Calculated properties

According to HSE06 with spin–orbit coupling, n-type carriers in triclinic BaGeB2Se6 in #1 has a thermopower at 900 K for a doping level of 1e+18 cm⁻³ of -750 μV/K, a thermopower at 900 K for a doping level of 1e+19 cm⁻³ of -552 μV/K, a thermopower at 900 K for a doping level of 1e+20 cm⁻³ of -353 μV/K and a thermopower at 900 K for a doping level of 1e+21 cm⁻³ of -151 μV/K.
According to HSE06 with spin–orbit coupling, n-type carriers in tetragonal Ca2Ge7O16 in #117 has a thermopower at 900 K for a doping level of 1e+18 cm⁻³ of -515 μV/K, a thermopower at 900 K for a doping level of 1e+19 cm⁻³ of -319 μV/K and a thermopower at 900 K for a doping level of 1e+20 cm⁻³ of -141 μV/K.
According to HSE06 with spin–orbit coupling, n-type carriers in monoclinic LiBa2ReN4 in #11 has a thermopower at 900 K for a doping level of 1e+18 cm⁻³ of -618 μV/K, a thermopower at 900 K for a doping level of 1e+19 cm⁻³ of -420 μV/K, a thermopower at 900 K for a doping level of 1e+20 cm⁻³ of -226 μV/K and a thermopower at 900 K for a doping level of 1e+21 cm⁻³ of -67 μV/K.
According to r2SCAN with spin–orbit coupling, n-type carriers in orthorhombic Bi3InS6 in #36 (remark: The undoped crystal's own electrons and holes change the coefficient by 10 μV/K or more up to 10¹⁸ per cm³ at 900 K, and the second set's often at heavier doping and lower temperature too. Those values hang on the gap, and on giving electrons and holes the same relaxation time. r2SCAN usually makes a gap too narrow. HSE06 gives these bands a gap of 1.46 eV) has a thermopower at 900 K for a doping level of 1e+18 cm⁻³ of -551 μV/K, a thermopower at 900 K for a doping level of 1e+19 cm⁻³ of -499 μV/K, a thermopower at 900 K for a doping level of 1e+20 cm⁻³ of -304 μV/K and a thermopower at 900 K for a doping level of 1e+21 cm⁻³ of -115 μV/K.
At the HSE06 with spin–orbit coupling level, holes in FeSi-type OsSi in P213 shows a thermopower at 900 K for a doping level of 1e+18 cm⁻³ of 157 μV/K, a thermopower at 900 K for a doping level of 1e+19 cm⁻³ of 381 μV/K, a thermopower at 900 K for a doping level of 1e+20 cm⁻³ of 312 μV/K and a thermopower at 900 K for a doping level of 1e+21 cm⁻³ of 134 μV/K.
At the r2SCAN with spin–orbit coupling level, n-type carriers in rhombohedral ZnTiF6 in #148 (remark: The electrons are so heavy that they may hop rather than move in bands, which the calculation assumes) shows a thermopower at 900 K for a doping level of 1e+18 cm⁻³ of -918 μV/K, a thermopower at 900 K for a doping level of 1e+19 cm⁻³ of -720 μV/K, a thermopower at 900 K for a doping level of 1e+20 cm⁻³ of -522 μV/K and a thermopower at 900 K for a doping level of 1e+21 cm⁻³ of -322 μV/K.
According to r2SCAN with spin–orbit coupling, n-type carriers in tetragonal ThSiSe in #139 (remark: The undoped crystal's own electrons and holes change the coefficient by 10 μV/K or more up to 10²⁰ per cm³ at 300 K, up to 10²¹ at 600 K and up to 10²¹ at 900 K, and the second set's often at heavier doping and lower temperature too. Those values, of which some even have their sign reversed, hang on the overlap, and on giving electrons and holes the same relaxation time. r2SCAN can close a real gap. HSE06 gives these bands no gap) has a thermopower at 900 K for a doping level of 1e+18 cm⁻³ of 24 μV/K, a thermopower at 900 K for a doping level of 1e+19 cm⁻³ of 23 μV/K and a thermopower at 900 K for a doping level of 1e+20 cm⁻³ of 17 μV/K.
At the r2SCAN with spin–orbit coupling level, n-type carriers in rhombohedral K4ZnP2 in #166 shows a thermopower at 900 K for a doping level of 1e+18 cm⁻³ of -487 μV/K, a thermopower at 900 K for a doping level of 1e+19 cm⁻³ of -292 μV/K and a thermopower at 900 K for a doping level of 1e+20 cm⁻³ of -125 μV/K.
According to r2SCAN with spin–orbit coupling, n-type carriers in rhombohedral InGaO2 in #166 (remark: The undoped crystal's own electrons and holes change the coefficient by 10 μV/K or more up to 10²⁰ per cm³ at 300 K, up to 10²⁰ at 600 K and up to 10²⁰ at 900 K, and the second set's often at heavier doping and lower temperature too. Those values, of which some even have their sign reversed, hang on the overlap, and on giving electrons and holes the same relaxation time. r2SCAN can close a real gap. HSE06 gives these bands a gap of 0.05 eV) has a thermopower at 900 K for a doping level of 1e+18 cm⁻³ of 34 μV/K, a thermopower at 900 K for a doping level of 1e+19 cm⁻³ of 30 μV/K, a thermopower at 900 K for a doping level of 1e+20 cm⁻³ of -22 μV/K and a thermopower at 900 K for a doping level of 1e+21 cm⁻³ of -107 μV/K.
According to r2SCAN with spin–orbit coupling, holes in the valence band of tetragonal Ba4Zr3TiO12 in #107 has a thermopower at 900 K for a doping level of 1e+18 cm⁻³ of 841 μV/K, a thermopower at 900 K for a doping level of 1e+19 cm⁻³ of 643 μV/K, a thermopower at 900 K for a doping level of 1e+20 cm⁻³ of 444 μV/K and a thermopower at 900 K for a doping level of 1e+21 cm⁻³ of 246 μV/K.
At the r2SCAN with spin–orbit coupling level, holes in the valence band of trigonal K2TiF6 in #164 (remark: The holes are so heavy that they may hop rather than move in bands, which the calculation assumes) shows a thermopower at 900 K for a doping level of 1e+18 cm⁻³ of 953 μV/K, a thermopower at 900 K for a doping level of 1e+19 cm⁻³ of 755 μV/K, a thermopower at 900 K for a doping level of 1e+20 cm⁻³ of 556 μV/K and a thermopower at 900 K for a doping level of 1e+21 cm⁻³ of 358 μV/K.
According to r2SCAN with spin–orbit coupling, n-type carriers in triclinic NbSbF10 in #2 (remark: The electrons are so heavy that they may hop rather than move in bands, which the calculation assumes) has a thermopower at 900 K for a doping level of 1e+18 cm⁻³ of -801 μV/K, a thermopower at 900 K for a doping level of 1e+19 cm⁻³ of -602 μV/K, a thermopower at 900 K for a doping level of 1e+20 cm⁻³ of -403 μV/K and a thermopower at 900 K for a doping level of 1e+21 cm⁻³ of -198 μV/K.
According to HSE06 with spin–orbit coupling, n-type carriers in trigonal Tl4V2O7 in #164 has a thermopower at 900 K for a doping level of 1e+18 cm⁻³ of -675 μV/K, a thermopower at 900 K for a doping level of 1e+19 cm⁻³ of -477 μV/K, a thermopower at 900 K for a doping level of 1e+20 cm⁻³ of -282 μV/K and a thermopower at 900 K for a doping level of 1e+21 cm⁻³ of -118 μV/K.
At the r2SCAN with spin–orbit coupling level, holes in the valence band of rhombohedral NaLi5Sn4 in #160 (remark: The undoped crystal's own electrons and holes change the coefficient by 10 μV/K or more up to 10²¹ per cm³ at 300 K, up to 10²¹ at 600 K and up to 10²¹ at 900 K, and the second set's often at heavier doping and lower temperature too. Those values, of which some even have their sign reversed, hang on the overlap, and on giving electrons and holes the same relaxation time. r2SCAN can close a real gap. HSE06 gives these bands no gap) shows a thermopower at 900 K for a doping level of 1e+18 cm⁻³ of -25 μV/K, a thermopower at 900 K for a doping level of 1e+19 cm⁻³ of -25 μV/K and a thermopower at 900 K for a doping level of 1e+20 cm⁻³ of -25 μV/K.
At the HSE06 with spin–orbit coupling level, holes in the valence band of orthorhombic ZrP2O7 in #58 shows a thermopower at 900 K for a doping level of 1e+18 cm⁻³ of 789 μV/K, a thermopower at 900 K for a doping level of 1e+19 cm⁻³ of 591 μV/K, a thermopower at 900 K for a doping level of 1e+20 cm⁻³ of 393 μV/K and a thermopower at 900 K for a doping level of 1e+21 cm⁻³ of 200 μV/K.
According to HSE06 with spin–orbit coupling, holes in the valence band of cubic ZrOSe in #198 has a thermopower at 900 K for a doping level of 1e+18 cm⁻³ of 668 μV/K, a thermopower at 900 K for a doping level of 1e+19 cm⁻³ of 470 μV/K, a thermopower at 900 K for a doping level of 1e+20 cm⁻³ of 277 μV/K and a thermopower at 900 K for a doping level of 1e+21 cm⁻³ of 116 μV/K.